We ran r²SCAN on the neutral Vac_Sr defect in orthorhombic Sr2ScGaO5 (Sr-rich chemical potentials) and found that its formation enthalpy is 8.51 eV.
When the neutral Pd_Zr defect in HfZr2Pd intermetallic (P4/mmm) (32 atoms per supercell, pure elements as reference) is calculated with HSE (remark: doubtful: it includes the strain energy of another functional's geometry), the formation enthalpy is -0.68 eV.
When the neutral Vac_Co defect in Mn3Co4Al intermetallic (I4/mmm) (Co-rich chemical potentials) is calculated with r²SCAN, the formation enthalpy is 2.16 eV.
We ran MACE-MPA-0 (machine-learned potential) on the neutral S_Cd defect (next to 1 S and 3 Se) in Cd5 S2 Se4 Zn1 (P31m) (36 atoms per supercell, pure elements as reference) and found that its formation enthalpy is 2.79 eV.